Task: estimate the DFT-r2SCAN result for SrAg2(CN)4 [#139].
Answer: magnetic moment 0.00 μB/formula unit

Q: What does DFT-r2SCAN give for YMn2GeC [Cmcm]?
A: The net moment is 0.00 μB/formula unit.